First-principles data

crystal	space group	method	remark	result
CrTeBr	P3m1	r2SCAN+rVV10	the magnetic order is undecided	total spin moment 3.0 μB per formula unit
ThCoI4Br2	C2	r2SCAN+U	the magnetic order is undecided	total magnetic moment 0.00 μB per formula unit